Calculated properties

* struvite-type TlMgPO₄·6H₂O: r²SCAN+rVV10 unit-cell volume 459.0 Å³, number of formula units Z 2